| Formula | Symmetry | Functional | CIELAB lightness L* | CIELAB red-green coordinate a* | b* coordinate in CIELAB colour space | CIELAB chroma C* |
|---|---|---|---|---|---|---|
| Y2RhAu3Al4 | P-4m2 | r²SCAN | 75 | 4 | 5 | 6 |
| RuRh2In4 | I4/mmm | r²SCAN | 79 | 0.00 | 9 | 9 |
| Pt3Sb | Cmmm | r²SCAN | 82 | -1 | -1 | 2 |
| BaRh5As3 | Cmcm | r²SCAN | 79 | 1 | 2 | 2 |